Computed values

## GaN/a-Si0.7Ge0.3O2 interface
r2SCAN with hybrid band edges results
remark: a learned potential made the glass
hole barrier: 2.78 eV